Computed values

SrRhCuZn [No. 160] by r²SCAN -> ρλ product along the least favorable axis 31.7 ×10⁻¹⁶ Ω m²
Mg2Pt3O8 [No. 12], conduction-band electrons by r2SCAN with spin–orbit coupling -> Seebeck coefficient α for a doping density of 1e+18/cm³ at room temperature -683 μV K⁻¹, Seebeck coefficient α for a doping density of 1e+19/cm³ at room temperature -485 μV K⁻¹, Seebeck coefficient α for a doping density of 1e+20/cm³ at room temperature -290 μV K⁻¹, Seebeck coefficient α for a doping density of 1e+21/cm³ at room temperature -115 μV K⁻¹